First-principles data

Y-Ag-Ga compound YAg3Ga3 (P21/m) by r2SCAN => width of the energy range where the principal components of Re ε differ in sign 0.00 eV, absorptive part ε2 of the interband dielectric function averaged from 800 to 2500 nm 51
Sr2Pd3Zn4Ga (P-4m2) by r2SCAN => width of the energy range where the principal components of Re ε differ in sign 0.00 eV, absorptive part ε2 of the interband dielectric function averaged from 800 to 2500 nm 40
PtInGa (Pnma) by r2SCAN => width of the energy range where the principal components of Re ε differ in sign 0.00 eV, absorptive part ε2 of the interband dielectric function averaged from 800 to 2500 nm 24
Fe2NiPt3 (P4/mmm) by r2SCAN => width of the energy range where the principal components of Re ε differ in sign 0.00 eV, absorptive part ε2 of the interband dielectric function averaged from 800 to 2500 nm 29
Sc3P2S (P-3m1) by r2SCAN => width of the energy range where the principal components of Re ε differ in sign 0.00 eV, absorptive part ε2 of the interband dielectric function averaged from 800 to 2500 nm 5.3
Ca-In compound CaIn3 (I4/mmm) by r2SCAN => width of the energy range where the principal components of Re ε differ in sign 0.00 eV, absorptive part ε2 of the interband dielectric function averaged from 800 to 2500 nm 45
SrMg2InSn2 (P-3m1) by r2SCAN => width of the energy range where the principal components of Re ε differ in sign 0.00 eV, absorptive part ε2 of the interband dielectric function averaged from 800 to 2500 nm 29
BaMg2Au3 (Cmcm) by r2SCAN => width of the energy range where the principal components of Re ε differ in sign 0.00 eV, absorptive part ε2 of the interband dielectric function averaged from 800 to 2500 nm 42
Ag-Zn-In compound Ag3Zn4In (Pmma) by r2SCAN => width of the energy range where the principal components of Re ε differ in sign 0.00 eV, absorptive part ε2 of the interband dielectric function averaged from 800 to 2500 nm 34
Ca-Mg-Au compound Ca3MgAu4 (P4/mmm) by r2SCAN => width of the energy range where the principal components of Re ε differ in sign 0.00 eV, absorptive part ε2 of the interband dielectric function averaged from 800 to 2500 nm 16
strontium copper germanide (SrCuGe) (I41md) by r2SCAN => width of the energy range where the principal components of Re ε differ in sign 0.00 eV, absorptive part ε2 of the interband dielectric function averaged from 800 to 2500 nm 18
Ba-Ga-Sn compound BaGa2Sn3 (P6/mmm) by r2SCAN => width of the energy range where the principal components of Re ε differ in sign 0.00 eV, absorptive part ε2 of the interband dielectric function averaged from 800 to 2500 nm 61
W-Co-Ni-Ru compound WCoNiRu (Pmmm) by r2SCAN => width of the energy range where the principal components of Re ε differ in sign 0.00 eV, absorptive part ε2 of the interband dielectric function averaged from 800 to 2500 nm 63
Nb-W-Mo compound NbWMo4 (Cmmm) by r2SCAN => width of the energy range where the principal components of Re ε differ in sign 0.00 eV, absorptive part ε2 of the interband dielectric function averaged from 800 to 2500 nm 28
ScRhIn (Cmcm) by r2SCAN => width of the energy range where the principal components of Re ε differ in sign 0.00 eV, absorptive part ε2 of the interband dielectric function averaged from 800 to 2500 nm 31
barium palladium arsenide (BaPdAs) (P-6m2) by r2SCAN+rVV10 => width of the energy range where the principal components of Re ε differ in sign 0.51 eV, absorptive part ε2 of the interband dielectric function averaged from 800 to 2500 nm 9.3
Sc-Ni-Zn compound Sc2Ni2Zn (P4/mbm) by r2SCAN => width of the energy range where the principal components of Re ε differ in sign 0.00 eV, absorptive part ε2 of the interband dielectric function averaged from 800 to 2500 nm 45
Ga-Sn-Bi compound Ga2SnBi2 (I4/mmm) by r2SCAN+rVV10 => width of the energy range where the principal components of Re ε differ in sign 0.00 eV, absorptive part ε2 of the interband dielectric function averaged from 800 to 2500 nm 76
Ca-Zn-Al compound Ca2ZnAl (Amm2) by r2SCAN => width of the energy range where the principal components of Re ε differ in sign 0.00 eV, absorptive part ε2 of the interband dielectric function averaged from 800 to 2500 nm 32
rhodium indium germanide (Rh2InGe) (Pmmn) by r2SCAN => width of the energy range where the principal components of Re ε differ in sign 0.00 eV, absorptive part ε2 of the interband dielectric function averaged from 800 to 2500 nm 30
La-Rh-In compound La3Rh8In (R3m) by r2SCAN => width of the energy range where the principal components of Re ε differ in sign 0.00 eV, absorptive part ε2 of the interband dielectric function averaged from 800 to 2500 nm 52
CaNi2Sb2 (P4/nmm) by r2SCAN => width of the energy range where the principal components of Re ε differ in sign 0.00 eV, absorptive part ε2 of the interband dielectric function averaged from 800 to 2500 nm 28
ZrPtZn3 (P21/m) by r2SCAN => width of the energy range where the principal components of Re ε differ in sign 0.00 eV, absorptive part ε2 of the interband dielectric function averaged from 800 to 2500 nm 34
SrPtAs2 (Cmcm) by r2SCAN => width of the energy range where the principal components of Re ε differ in sign 0.00 eV, absorptive part ε2 of the interband dielectric function averaged from 800 to 2500 nm 28